Simulation summary

We ran r2SCAN on amorphous Zr65Cu35 (remark: a learned potential made the glass) and found that its mass density is 7.070 g/cm3, its ⟨CN⟩ is 12.205, its average bond length d_avg is 3.004 Å and its formation energy per atom is -0.007 eV/atom.
When amorphous boron silicon zirconium oxide (B0.46Si0.31Zr0.23O1.77) is calculated with r²SCAN+rVV10 (remark: a learned potential made the glass), the mass density is 2.89 g/cm3.
When SbPO4 in P21/m, No. 11 is calculated with vdW-DF-cx, the ρ is 4.46 g/cm3 and the energy relative to the most stable decomposition products is -68 meV/atom. In the lab, it shows a density of 4.45 g/cm³ (X-ray density).
We ran r²SCAN+rVV10 on ordered LaSb0.8P0.2 in I4/m, No. 87 and found that its ρ is 6.04 g/cm3, its energy relative to the most stable decomposition products is 31 meV/atom, its E_coh is 5.14 eV/atom and its Fermi-level density of states is 0.07 per eV per atom.
When the Na-Au compound NaAu in P213, No. 198 is calculated with r2SCAN, the ρ is 8.56 g/cm3, the energy relative to the most stable decomposition products is 119 meV/atom, the E_coh is 2.48 eV/atom and the Fermi-level density of states is 0.13 per eV per atom.
When the Co-Pd compound Co5Pd2 in Immm, No. 71 (alternating spin-up and spin-down (110) planes) is calculated with PBEsol, the ρ is 10.42 g/cm3 and the mean nearest-neighbour distance is 2.416 Å.
We ran r²SCAN+rVV10 on a-Si37.6Ba3.3O20.1N39 (remark: a learned potential made the glass) and found that its mass density is 3.110 g/cm3, its elastic modulus is 154.000 GPa, its mean cationic coordination number ⟨CN⟩ is 4.332, its average bond length d_avg is 1.900 Å and its formation energy per atom is -1.658 eV/atom.
When the Ba-Sr-In-Ga compound Ba3Sr3InGa2 in P-62m, No. 189 is calculated with r2SCAN, the ρ is 4.22 g/cm3.
We ran r2SCAN on SrYPd2Bi3 in P4/nmm and found that its ρ is 8.93 g/cm3, its energy relative to the most stable decomposition products is 130 meV/atom, its E_coh is 3.70 eV/atom and its Fermi-level density of states is 0.65 per eV per atom.
We ran vdW-DF-cx on Sb2TeS2 in R3m, No. 160 and found that its ρ is 5.52 g/cm3 and its energy relative to the most stable decomposition products is 22 meV/atom.
When the neodymium chromium boride NdCr2B6 in Immm, No. 71 is calculated with r2SCAN, the ρ is 6.07 g/cm3, the energy relative to the most stable decomposition products is 21 meV/atom and the Fermi-level density of states is 0.33 per eV per atom.
When the copper cobalt indium oxide CuCoInO4 in P-1, No. 2 is calculated with r²SCAN+U, the ρ is 6.30 g/cm3 and the energy relative to the most stable decomposition products is 115 meV/atom.
When a-Te-Sb (43 at.% Sb, balance Te) is calculated with r²SCAN+rVV10 (remark: a learned potential made the glass), the mass density is 5.87 g/cm3.
We ran r2SCAN on Co4GeB in Pnma, No. 62 and found that its ρ is 8.60 g/cm3, its energy relative to the most stable decomposition products is 83 meV/atom, its E_coh is 4.88 eV/atom and its Fermi-level density of states is 0.49 per eV per atom.
We ran r²SCAN+rVV10 on Bi(N3)3 in P-1, No. 2 and found that its ρ is 4.14 g/cm3, its energy relative to the most stable decomposition products is 567 meV/atom and its E_coh is 4.05 eV/atom.
When α-Sm2S3 (NM calculation) is calculated with HSE06, the ρ is 5.79 g/cm3. When Sm2S3 (type A, Pnma) is measured, the density is 5.87 g/cm³.
When the thallium lanthanum selenide TlLa4Se3 in I4/mmm, No. 139 is calculated with PBEsol, the ρ is 7.15 g/cm3, the energy relative to the most stable decomposition products is 35 meV/atom and the Fermi-level density of states is 0.42 per eV per atom.
We ran r²SCAN+rVV10 on the potassium vanadium hydride KVH3 in Pm-3m, No. 221 and found that its ρ is 2.64 g/cm3, its energy relative to the most stable decomposition products is 56 meV/atom and its E_coh is 2.85 eV/atom.
We ran r²SCAN+rVV10 on ordered Al2Ge0.5Si0.5Te in I-4, No. 82 and found that its ρ is 3.65 g/cm3 and its E_coh is 3.82 eV/atom.
When the hafnium titanium tin nitride Hf2Ti3Sn4N3 in R3m, No. 160 is calculated with r2SCAN, the ρ is 8.68 g/cm3, the energy relative to the most stable decomposition products is 114 meV/atom, the E_coh is 5.51 eV/atom and the Fermi-level density of states is 0.49 per eV per atom.
When RbLiCuSe2 in I-4m2 is calculated with PBEsol, the ρ is 4.689 g/cm3, the mean nearest-neighbour distance is 2.661 Å, the cell length a is 4.074 Å, the unit-cell edge length c is 13.39 Å and the average distance from the Cu site to its 4 nearest neighbors is 2.452 Å.
We ran r2SCAN on amorphous Fe71Co18Nb11 (remark: a learned potential made the glass; some cells are partly ordered) and found that its mass density is 8.03 g/cm3.
When the La-Y-Mg compound La6YMg in P4/mmm, No. 123 is calculated with r2SCAN, the ρ is 5.46 g/cm3.
When AcInSeS in I-4m2, No. 119 is calculated with optB86b-vdW, the ρ is 6.07 g/cm3 and the energy relative to the most stable decomposition products is 146 meV/atom.
We ran r²SCAN+rVV10 on amorphous Al75Sr15La10 oxynitride with 36% N (remark: a learned potential made the glass) and found that its mass density is 3.79 g/cm3.
When In4Sb3P in I-42m is calculated with r²SCAN+rVV10, the ρ is 5.52 g/cm3, the energy relative to the most stable decomposition products is 21 meV/atom and the E_coh is 3.02 eV/atom.
We ran r2SCAN on the Cu-Ag compound CuAg5 in P4/mmm, No. 123 and found that its ρ is 10.2 g/cm3.
We ran r2SCAN on the calcium palladium arsenide CaPd2As in Pnma, No. 62 and found that its ρ is 7.35 g/cm3, its energy relative to the most stable decomposition products is -6 meV/atom, its E_coh is 4.15 eV/atom and its Fermi-level density of states is 0.40 per eV per atom.
We ran r2SCAN on TaVRu in P4/nmm and found that its ρ is 12.3 g/cm3.
When the rhenium beryllium boride Re2BeB2 in P4/mbm, No. 127 is calculated with r2SCAN, the ρ is 14.03 g/cm3, the E_coh is 6.63 eV/atom and the Fermi-level density of states is 0.14 per eV per atom.
We ran r²SCAN+rVV10 on a-Si29.5Ca13.9O23.8N32.8 (remark: a learned potential made the glass) and found that its mass density is 2.94 g/cm3.
When ordered Sc0.5Ga0.5N in P4/nmm, No. 129 is calculated with r2SCAN, the ρ is 5.614 g/cm3, the mean nearest-neighbour distance is 2.064 Å, the cell length a is 3.142 Å, the unit-cell edge length c is 8.549 Å and the average distance from the Ga site to its 6 nearest neighbors is 2.167 Å.